Computed values

1. V2O5 (P4/nmm, #129): r2SCAN+U cell volume (Z = 2) 181.7 Å³
2. TaVN2 (P-6m2, #187): r2SCAN cell volume 39.06 Å³, number of formula units Z 1